Calculations on TiVMoPt [F-43m] with optB88-vdW yield a unit cell volume (16 atoms) of 238.8 Å³. With MACE-MPA-0 (machine-learned potential), we obtain for PtRu6Ta5 [Immm, orthorhombic] a unit cell volume (Z = 2) of 379.4 Å³ and a volume per atom of 15.81 Å³. With r²SCAN, we obtain for La2Ca2O5 [C2/m, monoclinic] a conventional cell volume (Z = 6) of 866.7 Å³. Calculations on PtLaGe [I41md, tetragonal] with r²SCAN yield a volume of the unit cell of 276.7 Å³ and a number of formula units Z of 4. Calculations on Mo2NbTa4 [Cmmm, orthorhombic] with TM yield a unit-cell volume of 247.2 Å³ and a number of atoms in the cell of 14. Calculations on HgAs2O6 [P-31m, trigonal] with PET-OMat-S (machine-learned potential) yield a cell volume of 108.7 Å³, a number of formula units Z of 1 and a volume per atom of 12.08 Å³. With LDA, we obtain for Al2Cs2SO3 [R-3m, rhombohedral] a unit cell volume (hexagonal axes, 24 atoms) of 470.1 Å³. Calculations on AgTiZr2 [P42/mmc, tetragonal] with PET-MAD-S 1.6 (machine-learned potential) yield a volume of the unit cell (8 atoms) of 157.8 Å³.